| Crystal | Functional | Remark | Result |
|---|---|---|---|
| Fm-3m Na2O (111) on a Cm ScAl3N4 (010) [wurtzite (11-20)] substrate | r2SCAN+rVV10 | - | W_sep 0.799 J m-2; minimum atom–atom distance between film and substrate 1.98 Å; interfacial dipole shift -0.889 eV |
| Hf(0001) on NiGe(210) (MnP structure) | r2SCAN+rVV10 | this method failed its lab check | W_sep 3.54 J m-2; W_adh (upper limit 2 × metal surface energy) 3.54 J m-2; equilibrium contact angle 51 ° |
| Pm-3m BaNbO3 (100) on a P2_1/m MoTe2 (001) substrate | r2SCAN+rVV10 | - | W_sep 1.08 J m-2; minimum atom–atom distance between film and substrate 3.28 Å; contact potential difference -2.59 eV |
| F-43m ZnS (110) on a Pnma CaTiO3 (100) substrate | r2SCAN+rVV10 | - | W_sep 1.12 J m-2; minimum atom–atom distance between film and substrate 2.01 Å; interfacial dipole shift 1.47 eV |